Compound  Symmetry  Theory  Result
trigonal GaSc$_2$N$_3$  P$\bar{3}$m1  MACE-MPA-0 (machine-learned potential)  unit cell volume 65.15 Å³; number of atoms in the cell 6
monoclinic In$_2$TlCsCl$_4$  P2/m  PBEsol  volume of the unit cell (Z = 1) 268.3 Å³; volume per atom 33.54 Å³
tetragonal Al$_4$Re$_7$Mo  P4mm  r2SCAN  cell volume V 172.6 Å³; number of formula units Z 1; volume per atom 14.38 Å³
hexagonal ZnLuLi  P$\bar{6}$2m  PBEsol  unit cell volume 174.0 Å³; number of formula units Z 3; volume per atom 19.33 Å³
SrTa2O4  Pmmn  r2SCAN  volume of the unit cell (Z = 4) 373.2 Å³
rhombohedral Ru$_2$CB  R$\bar{3}$m  r2SCAN  unit cell volume (hexagonal axes, 12 atoms) 120.9 Å³
monoclinic C$_{14}$H$_8$ClCrHgNO$_3$  P2$_1$  r2SCAN+rVV10  unit cell volume 678.6 Å³; number of formula units Z 2
orthorhombic Ga$_3$PtScY$_2$Ge$_2$  Amm2  r2SCAN  cell volume 343.8 Å³; number of atoms in the cell 18
tetragonal WCaSe$_4$  I4$_1$/a  PBEsol  unit cell volume (Z = 4) 644.8 Å³; volume per atom 26.87 Å³
rhombohedral ordered ZnS$_{0.2}$Te$_{0.8}$  R3m  Stillinger-Weber (force field)  volume of the unit cell (hexagonal axes) 795.9 Å³; number of atoms in the cell 30
monoclinic CoRuSi  Pm  PBEsol  cell volume 140.5 Å³; number of atoms in the cell 12
hexagonal In$_2$Ni$_4$ScLa  P$\bar{6}$m2  PBEsol  cell volume (8 atoms) 137.6 Å³
orthorhombic La$_4$SbS$_3$  Pmmm  PBEsol  volume of the unit cell (Z = 1) 214.5 Å³
Na3Cu4Se4  P2/m  PBEsol  unit cell volume (Z = 1) 213.3 Å³; volume per atom 19.39 Å³
Sc2BiFeO6  R3  MACE-MPA-0 (machine-learned potential)  unit cell volume (hexagonal axes) 379.9 Å³; number of formula units Z 3
tetragonal Cu$_3$IrMg$_4$  P4/mmm  PBEsol  unit-cell volume 119.4 Å³; number of atoms in the cell 8; volume per atom 14.92 Å³
cubic PaHgF$_6$  Fm$\bar{3}$m  r2SCAN  unit-cell volume 849.0 Å³; number of formula units Z 4; volume per atom 26.53 Å³
rhombohedral Al$_3$Co$_3$Si  R$\bar{3}$m  r2SCAN  cell volume (hexagonal axes) 260.4 Å³; number of atoms in the cell 21
Bi2FeScO6  P4/mmm  SevenNet-0 (machine-learned potential)  volume of the unit cell 129.3 Å³; number of formula units Z 1
monoclinic Sc$_2$Sb$_2$SeS$_5$  Pm  PET-OMat-S+D3(BJ) (machine-learned potential)  unit cell volume 230.3 Å³; number of formula units Z 1
orthorhombic Ga$_2$NiMg  Cmcm  r2SCAN  unit-cell volume (16 atoms) 243.8 Å³
Mg2ZnN2  I4/mmm  BEEF-vdW  unit-cell volume 165.7 Å³; number of formula units Z 2
monoclinic YTeCl  C2/m  r2SCAN+rVV10  unit cell volume (12 atoms) 391.3 Å³; volume per atom 32.61 Å³
hexagonal Sn$_3$IrY$_5$  P6$_3$/mcm  r2SCAN  volume of the conventional unit cell (18 atoms) 482.6 Å³